crystal & symmetry & case & experimental value & method & theoretical offset of the absorption edge above E_g [eV] & n at 589 nm & birefringence value (Δn) at λ = 589 nm \\
\hline
GdOF & I4/m, no. 87 & gap: HSE06, wavelength: 589, thickness: 500 & GdOF (phase not stated): refractive index = 1.8 (at 589 nm) & an independent-particle absorption spectrum (r²SCAN, shifted to HSE06's gap) & 0.27 & 1.63 & 0.069 \\